Simulation summary

| compound | space group | case | theory | midgap formation energy [eV] |
|---|---|---|---|---|
| HoPdBi | F-43m, no. 216 | missing Ho atom (V_Ho), in the growth regime where the defect forms most readily | r²SCAN with HSE06 band edges | 0.86 |